Computed values

At the r2SCAN meta-GGA level, NbScRa2O6 [P4mm, no. 99] shows a density of 7.80 g/cm³ and a cohesive energy of 6.35 eV/atom.

According to r2SCAN meta-GGA, Ni2ScSi2 (100) [I4/mmm, no. 139] (7.6 Å film) (remark: doubtful: it includes the strain energy of another functional's geometry) has a surface energy of 2.06 J/m2.

At the r2SCAN+rVV10 level, Ga5NaGe [P4/nmm, no. 129] shows a highest plasma frequency of any direction of 7.67 eV and a difference between the highest and the lowest plasma frequency of 5.61 eV.

According to PBEsol+DMFT at 600 K with a fixed double counting, paramagnetic, GaNi6Ge [P-6m2, no. 187] (double counting: fixed, kelvin: 600) has a paramagnet's gap by DMFT of 0.0 eV, a mass enhancement by DMFT of 1.6, an electronic heat capacity coefficient γ by DMFT, per formula unit of 19.5 mJ/(mol K²), a paramagnet's largest lasting local moment along one axis by DMFT of 0.1 μB and a largest instantaneous local moment along one axis by DMFT of 1.00 μB.

According to the learned potential PET-MAD (on structures that it relaxed and DFT didn't), GaLiS2 [I-42d, no. 122] (ion: Li, by: vacancy) has a migration barrier for Li by vacancies, by a learned potential of 0.44 eV and a migration barrier for Li by vacancies in all three directions, by a learned potential of 0.44 eV.

At the HSE06 hybrid DFT level, SrCu2GeS4 [P3221] shows a calculated band gap of 2.50 eV. Experimentally, SrCu2GeS4 (trigonal) has a band gap of 2.8 eV.

At the HSE06 hybrid DFT level, NiTiSi [F-43m, no. 216] shows a calculated band gap of 1.05 eV.

According to r2SCAN meta-GGA, CdHgMgLi [F-43m, no. 216] has an energy above competing phases of 56 meV/atom and a states at Fermi level of 0.23 per eV per atom.

According to phonons alone in r2SCAN, at 300 K, BePt3Li3B [P-6, no. 174] has a mean free path of electrons at 300 K in r2SCAN of 9.1 nm.

According to DFT (PBEsol), LiPd2In [I4/mmm] has a resistivity at 300 K of 4.4 μΩ cm.

According to r2SCAN meta-GGA, ReKCl4 [P4/mmm, no. 123] has a largest atomic moment of 0.69 μB, a magnetisation of 0.00 T and a lead of parallel spins over the best other order of -141 meV per magnetic atom.

According to PET-OMAD-S (machine-learned potential), Rb4I3Br [Pm-3m, no. 221] has a transverse speed of sound in a polycrystal of 1.210 km/s and an elastic Debye temperature of 111.6 K.

According to r2SCAN meta-GGA, BiPd3 [Cmcm, no. 63] has a magnetic moment of 0.00 μB/atom.

At the DFT (PBE) level, IrAl3 [P63/mmc] shows a volume of 15.5 Å³/atom.

At the r2SCAN+rVV10 level, PdZnF6 [P21/c, no. 14] shows a magnetic moment of 0.00 μB/atom.

According to r2SCAN meta-GGA, Hf6Zr2C [Fm-3m] has a density of 11.33 g/cm³, a cohesive energy of 6.51 eV/atom and a states at Fermi level of 0.99 per eV per atom.

According to r2SCAN meta-GGA, YNi2Ge2 [I4/mmm] has a density of 7.34 g/cm³, an energy above competing phases of -54 meV/atom, a cohesive energy of 4.95 eV/atom and a states at Fermi level of 0.61 per eV per atom.

According to r2SCAN meta-GGA, RuMgAs [P4/nmm, no. 129] has a density of 6.53 g/cm³, a cohesive energy of 4.09 eV/atom and a states at Fermi level of 0.639 per eV per atom.

According to HSE06 hybrid DFT, K5As2 [R-3m, no. 166] has a calculated least direct gap of 0.39 eV.

At the DFT (PBEsol) level, NbSiC2 [P-4m2, no. 115] shows a formation energy of 0.24 eV/atom.

At the HSE06 hybrid DFT level, Cs2TeSeS [Cm, no. 8] shows a calculated least direct gap of 1.79 eV.

At the PBEsol level, TiN: the TiN(001) surface with 2 Al added and 1 N removed, structure c34d37 shows an energy from the start of 1.64 eV.

According to HSE06 with spin-orbit coupling, SrBiTe2Br [P3m1] has a share of the conduction edge's spins on one axis in HSE06 of 50 %, a spin splitting at the conduction edge in HSE06 of 157 meV, a band gap with spin-orbit coupling in HSE06 of 0.80 eV, a spin splitting at the valence edge in HSE06 of 194 meV, a Rashba coefficient of the conduction edge in HSE06 of 1.99 eV Å and an overall share of the conduction edge's spins on one axis in HSE06 of 50 %.

According to r2SCAN+rVV10, ZrCa2Br6 [P21/m, no. 11] has a formation energy of -1.98 eV/atom.